First-principles data

According to r2SCAN, BaCuIn₂Ge (I4mm) has a plasma frequency of 4.15 eV, a rms Fermi velocity of 7.48 ×10⁵ m/s, a resistivity times mean free path of 22.9 ×10⁻¹⁶ Ω m², a lowest plasma frequency of 2.45 eV, a highest plasma frequency of 4.78 eV and a resistivity times mean free path along best axis of 17.9 ×10⁻¹⁶ Ω m².

According to r2SCAN, LaPdPt2Al2 (P-3m1) has a plasma frequency of 5.00 eV, a rms Fermi velocity of 6.20 ×10⁵ m/s, a resistivity times mean free path of 13.7 ×10⁻¹⁶ Ω m², a lowest plasma frequency of 3.57 eV, a highest plasma frequency of 5.58 eV and a resistivity times mean free path along best axis of 11.5 ×10⁻¹⁶ Ω m².